{"formula": "PtSnSe4", "sg": "C2/m", "case": "at 300 K", "xc": "r2SCAN+rVV10", "lattice thermal conductivity (a) [W/(m K)]": 2.6, "lattice thermal conductivity (b) [W/(m K)]": 25, "lattice thermal conductivity (c) [W/(m K)]": 22}
{"formula": "Y4CAsSe2", "sg": "P2/m", "xc": "r²SCAN", "plasma frequency [eV]": 3.57, "rms Fermi velocity [×10⁵ m/s]": 6.81, "resistivity times mean free path [×10⁻¹⁶ Ω m²]": 26.9, "lowest plasma frequency [eV]": 3.28, "highest plasma frequency [eV]": 3.77, "resistivity times mean free path along best axis [×10⁻¹⁶ Ω m²]": 25.3}